Q: What does DFT-HSE06 give for Mg4RhCu (P4/mmm)?
A: The cell volume V (Z = 1) is 103.9 Å³.

Q: What does optB88-vdW give for Bi1 F6 Ga1 (R-3)?
A: The unit-cell volume (hexagonal axes, 24 atoms) is 344.9 Å³.